Simulation summary

- hexagonal Br$_4$ErGdH$_2$ in P$\bar{6}$m2: r2SCAN+rVV10 total magnetic moment without the Er 4f contribution 0.00 μB per formula unit